First-principles data

Within r2SCAN, LaMgPd2Ga2 [P-3m1] is found to have a bulk modulus B$_{0}$ of 88 GPa.